Calculated properties

Formula	Space group	Theory	Result
CdHg2Zn3Te6	Pmm2	Stillinger-Weber (force field)	unit-cell volume 371.6 Å³; number of formula units Z 1; volume per atom 30.97 Å³
CaCuNiP₂	No. 119	MACE-MPA-0 (machine-learned potential)	unit-cell volume (Z = 2) 150.3 Å³
MnSiTa	No. 189	PBEsol	unit-cell volume (9 atoms) 119.8 Å³
MoTa₂Zn	No. 123	HSE06	unit-cell volume (4 atoms) 65.52 Å³; volume per atom 16.38 Å³
HIr₃Sc	No. 221	SCAN	unit-cell volume (Z = 1) 61.20 Å³
HgAu2I4	I41/a	PBE	unit-cell volume (28 atoms) 2999 Å³; volume per atom 107.1 Å³
Ge₂IrPd	No. 31	PBEsol	unit-cell volume 124.3 Å³; number of formula units Z 2; volume per atom 15.54 Å³
MoNbO₆Sr₂	No. 127	r²SCAN	unit-cell volume 258.2 Å³; number of formula units Z 2
Cs3TlSn2Cl12	P-4m2	PET-OMat-S (machine-learned potential)	unit-cell volume (18 atoms) 601.6 Å³
MnRbS₂	No. 15	r2SCAN+rVV10	unit-cell volume (16 atoms) 437.8 Å³
alpha-Ge	-	PBE	unit-cell volume 190.8 Å³; number of atoms in the cell 8; volume per atom 23.86 Å³
2H-AgAlO₂	-	r²SCAN	unit-cell volume 88.06 Å³; number of atoms in the cell 8